Calculated properties

When Mg2Ge3O8 (C2/m, monoclinic) is calculated with HSEsol, the calculated band gap Eg is 5.49 eV.
We ran HSE06 on CaAu2P4 (Fddd, orthorhombic) and found that its calculated band gap Eg is 0.36 eV.
We ran optB88-vdW on Li3InAl2Se6 (I-4, tetragonal) and found that its calculated band gap Eg is 2.33 eV.
When Na2SrThO4 (P2/m) is calculated with HSE06, the calculated band gap Eg is 4.84 eV.